HfZr₂Co₂Pd₂As₄ [Pm] by r²SCAN → Hf 5d PDOS at E_F (states/eV/Hf atom) 0.29, Zr 4d PDOS at E_F (states/eV/Zr atom) 0.46, Co 3d PDOS at E_F (states/eV/Co atom) 0.69, Pd 4d PDOS at E_F (states/eV/Pd atom) 0.13, As 4s PDOS at E_F (states/eV/As atom) 0.007, As 4p PDOS at E_F (states/eV/As atom) 0.13
LaPt₄Sn₁₂ [Im3̄] by r²SCAN → La 5d PDOS at E_F (states/eV/La atom) 0.53, La 4f PDOS at E_F (states/eV/La atom) 0.26, Pt 5d PDOS at E_F (states/eV/Pt atom) 0.13, Sn 5s PDOS at E_F (states/eV/Sn atom) 0.050, Sn 5p PDOS at E_F (states/eV/Sn atom) 0.52
Ni6B2P [Immm] by r²SCAN → Ni 3d PDOS at E_F (states/eV/Ni atom) 0.51, B 2p PDOS at E_F (states/eV/B atom) 0.24, P 3p PDOS at E_F (states/eV/P atom) 0.28
LaEuPt₂Ge₄ [Amm2] by r²SCAN → Ge 4p PDOS at E_F (states/eV/Ge atom) 0.31
MnPd₄ [I4/m] by r²SCAN → Mn 3d PDOS at E_F (states/eV/Mn atom) 0.15, Pd 4d PDOS at E_F (states/eV/Pd atom) 1.09
Cu3SnS4 [I-42m] by r²SCAN → Cu 3d PDOS at E_F (states/eV/Cu atom) 0.60, Sn 5s PDOS at E_F (states/eV/Sn atom) 0.012, Sn 5p PDOS at E_F (states/eV/Sn atom) 0.042, S 3p PDOS at E_F (states/eV/S atom) 0.47
Sr2Cu4Ga3Sn [P-4m2] by r²SCAN → Sr 4d PDOS at E_F (states/eV/Sr atom) 0.51, Cu 3d PDOS at E_F (states/eV/Cu atom) 0.11, Ga 4s PDOS at E_F (states/eV/Ga atom) 0.051, Ga 4p PDOS at E_F (states/eV/Ga atom) 0.62, Sn 5s PDOS at E_F (states/eV/Sn atom) 0.049, Sn 5p PDOS at E_F (states/eV/Sn atom) 0.32
TiPdZn [P6₃/mmc] by r²SCAN → Ti 3d PDOS at E_F (states/eV/Ti atom) 0.92, Pd 4d PDOS at E_F (states/eV/Pd atom) 0.17, Zn 3d PDOS at E_F (states/eV/Zn atom) 0.008
YIrPO [P4/nmm] by r²SCAN → Y 4d PDOS at E_F (states/eV/Y atom) 0.12, Ir 5d PDOS at E_F (states/eV/Ir atom) 0.27, P 3p PDOS at E_F (states/eV/P atom) 0.29, O 2p PDOS at E_F (states/eV/O atom) 0.032
CaZn₁₁Si [C2/m] by r²SCAN → Ca 3d PDOS at E_F (states/eV/Ca atom) 0.37, Zn 3d PDOS at E_F (states/eV/Zn atom) 0.006, Si 3p PDOS at E_F (states/eV/Si atom) 0.25
Hf₃Ir₇Si₄ [C2/m] by r²SCAN → Hf 5d PDOS at E_F (states/eV/Hf atom) 0.48, Ir 5d PDOS at E_F (states/eV/Ir atom) 0.35, Si 3p PDOS at E_F (states/eV/Si atom) 0.17
ScCo2Ga [P4/mmm] by r²SCAN → Sc 3d PDOS at E_F (states/eV/Sc atom) 0.050, Co 3d PDOS at E_F (states/eV/Co atom) 0.057, Ga 4s PDOS at E_F (states/eV/Ga atom) 0.003, Ga 4p PDOS at E_F (states/eV/Ga atom) 0.011
SrAg₁₁Zn [C2/m] by r²SCAN → Sr 4d PDOS at E_F (states/eV/Sr atom) 0.49, Ag 4d PDOS at E_F (states/eV/Ag atom) 0.038, Zn 3d PDOS at E_F (states/eV/Zn atom) 0.006
Ti₂Cr₂C₃ [C2/m] by r²SCAN → Ti 3d PDOS at E_F (states/eV/Ti atom) 0.42, Cr 3d PDOS at E_F (states/eV/Cr atom) 0.88, C 2p PDOS at E_F (states/eV/C atom) 0.11
HfPdPtAu [I4̄m2] by r²SCAN → Hf 5d PDOS at E_F (states/eV/Hf atom) 0.50, Pd 4d PDOS at E_F (states/eV/Pd atom) 0.085, Pt 5d PDOS at E_F (states/eV/Pt atom) 0.10, Au 5d PDOS at E_F (states/eV/Au atom) 0.068
Zr3Fe2Co [Cmmm] by r²SCAN → Zr 4d PDOS at E_F (states/eV/Zr atom) 0.40, Fe 3d PDOS at E_F (states/eV/Fe atom) 0.80, Co 3d PDOS at E_F (states/eV/Co atom) 0.28
AlV2O4 [I41/amd] by r2SCAN+U → Al 3p PDOS at E_F (states/eV/Al atom) 0.007, V 3d PDOS at E_F (states/eV/V atom) 0.35, O 2p PDOS at E_F (states/eV/O atom) 0.026
LaPtSn₃ [Cmmm] by r²SCAN → La 5d PDOS at E_F (states/eV/La atom) 0.46, La 4f PDOS at E_F (states/eV/La atom) 0.077, Pt 5d PDOS at E_F (states/eV/Pt atom) 0.14, Sn 5s PDOS at E_F (states/eV/Sn atom) 0.034, Sn 5p PDOS at E_F (states/eV/Sn atom) 0.16
HgPdRh₂O₆ [Cmmm] by r²SCAN → Hg 5d PDOS at E_F (states/eV/Hg atom) 0.058, Pd 4d PDOS at E_F (states/eV/Pd atom) 0.41, Rh 4d PDOS at E_F (states/eV/Rh atom) 1.05, O 2p PDOS at E_F (states/eV/O atom) 0.30
Y₇Fe₂Se₂ [Imm2] by r²SCAN → Y 4d PDOS at E_F (states/eV/Y atom) 0.46, Fe 3d PDOS at E_F (states/eV/Fe atom) 0.29, Se 4p PDOS at E_F (states/eV/Se atom) 0.046
Hf2FeCu [Fm-3m] by r²SCAN → Hf 5d PDOS at E_F (states/eV/Hf atom) 0.67, Fe 3d PDOS at E_F (states/eV/Fe atom) 0.55, Cu 3d PDOS at E_F (states/eV/Cu atom) 0.16
SrZnGe3 [I4mm] by r²SCAN → Sr 4d PDOS at E_F (states/eV/Sr atom) 0.17, Zn 3d PDOS at E_F (states/eV/Zn atom) 0.015, Ge 4s PDOS at E_F (states/eV/Ge atom) 0.057, Ge 4p PDOS at E_F (states/eV/Ge atom) 0.34
MgRh2Al3 [Cmcm] by r²SCAN → Rh 4d PDOS at E_F (states/eV/Rh atom) 0.27, Al 3p PDOS at E_F (states/eV/Al atom) 0.26
CaRhAs₂ [Cmcm] by r²SCAN → Ca 3d PDOS at E_F (states/eV/Ca atom) 0.18, Rh 4d PDOS at E_F (states/eV/Rh atom) 0.48, As 4s PDOS at E_F (states/eV/As atom) 0.040, As 4p PDOS at E_F (states/eV/As atom) 0.29